First-principles data

Crystal  Space group  Method  Result
Mg3Hf2  R-3m, No. 166  DFT-r2SCAN  plasma frequency 3.80 eV; rms Fermi velocity 5.83 ×10⁵ m/s; resistivity times mean free path 21.0 ×10⁻¹⁶ Ω m²; lowest plasma frequency 3.26 eV; highest plasma frequency 4.04 eV; resistivity times mean free path along best axis 18.4 ×10⁻¹⁶ Ω m²
LaY4Au5  P4/mmm  DFT-r2SCAN  plasma frequency 4.76 eV; rms Fermi velocity 6.01 ×10⁵ m/s; resistivity times mean free path 13.7 ×10⁻¹⁶ Ω m²; lowest plasma frequency 3.23 eV; highest plasma frequency 5.36 eV; resistivity times mean free path along best axis 11.0 ×10⁻¹⁶ Ω m²
Co2Ni5Cu2  C2/m  DFT-r2SCAN  plasma frequency 5.91 eV; rms Fermi velocity 4.28 ×10⁵ m/s; resistivity times mean free path 8.95 ×10⁻¹⁶ Ω m²; lowest plasma frequency 5.84 eV; highest plasma frequency 6.03 eV; resistivity times mean free path along best axis 8.43 ×10⁻¹⁶ Ω m²
Cu14AlSi  Amm2, No. 38  DFT-r2SCAN  plasma frequency 6.09 eV; rms Fermi velocity 7.38 ×10⁵ m/s; resistivity times mean free path 10.6 ×10⁻¹⁶ Ω m²; lowest plasma frequency 5.79 eV; highest plasma frequency 6.54 eV; resistivity times mean free path along best axis 9.94 ×10⁻¹⁶ Ω m²
La4YAg5  P4/mmm  DFT-r2SCAN  plasma frequency 4.46 eV; rms Fermi velocity 5.35 ×10⁵ m/s; resistivity times mean free path 13.8 ×10⁻¹⁶ Ω m²; lowest plasma frequency 3.71 eV; highest plasma frequency 4.79 eV; resistivity times mean free path along best axis 12.1 ×10⁻¹⁶ Ω m²
LaRh3Sn2  P6mm, No. 183  DFT-r2SCAN  plasma frequency 4.46 eV; rms Fermi velocity 7.21 ×10⁵ m/s; resistivity times mean free path 18.4 ×10⁻¹⁶ Ω m²; lowest plasma frequency 3.24 eV; highest plasma frequency 6.21 eV; resistivity times mean free path along best axis 10.5 ×10⁻¹⁶ Ω m²
Y2Pd4AlSn  P-3m1  DFT-r2SCAN  plasma frequency 5.09 eV; rms Fermi velocity 5.77 ×10⁵ m/s; resistivity times mean free path 11.9 ×10⁻¹⁶ Ω m²; lowest plasma frequency 3.51 eV; highest plasma frequency 5.72 eV; resistivity times mean free path along best axis 9.81 ×10⁻¹⁶ Ω m²
YTh3P4  Pm-3m  DFT-r2SCAN  plasma frequency 5.05 eV; rms Fermi velocity 7.44 ×10⁵ m/s; resistivity times mean free path 14.5 ×10⁻¹⁶ Ω m²